Q: What does SevenNet-0 (machine-learned potential) give for AlCuV₂ (P3m1)?
A: The unit cell volume is 55.42 Å³ and the number of formula units Z is 1.

Q: What does r2SCAN+rVV10 give for Nb₃Ba₄KS₁₂ (P-1)?
A: The cell volume V (Z = 2) is 1239 Å³.

Q: What does r2SCAN+rVV10 give for Ga₂Sc₃N₅ (I-4m2)?
A: The volume of the unit cell is 263.5 Å³, the number of formula units Z is 2 and the volume per atom is 13.17 Å³.

Task: estimate the DFT (PBEsol) result for tantalum diboride (R-3m).
Answer: unit cell volume (hexagonal axes) 499.0 Å³ and number of atoms in the cell 54

Q: What does DFT (r2SCAN) give for ZrTe4 (I41/amd)?
A: The volume of the conventional unit cell is 627.0 Å³ and the number of atoms in the cell is 20.

Q: What does PET-OMat-S (machine-learned potential) give for MgCe (Pm-3m)?
A: The unit cell volume (2 atoms) is 55.97 Å³.

Q: What does DFT (PBEsol) give for AcInTe2 (P21/m)?
A: The unit-cell volume is 260.2 Å³ and the number of formula units Z is 2.

Q: What does optB88-vdW give for CaBaLi₂P₂ (P-3m1)?
A: The volume of the unit cell (6 atoms) is 133.1 Å³ and the volume per atom is 22.18 Å³.